[r2SCAN meta-GGA] CaPtGa5 (P4/mmm): shear modulus = 39.6 GPa, Young's modulus = 101 GPa, Poisson ratio = 0.28, density = 7.47 g/cm³, hydrostatic bulk modulus = 76.1 GPa, universal anisotropy index = 0.41
[r2SCAN meta-GGA] CaFe6Ge6 (P6/mmm): absorption of a small sphere in water (400 to 700 nm) = 12 μm²/μm³, absorption of a small sphere in water (700 to 1350 nm) = 4.5 μm²/μm³
[r²SCAN+rVV10] Hg3SeS2 (Pnma), (021) surface (remark: perhaps lowered by a distortion): surface energy = 0.28 J/m²
[r²SCAN+rVV10] cubic FeCo(110) grown on orthorhombic Si2CN4(100): shortest distance across = 1.97 Å, interface dipole = -0.00198 eV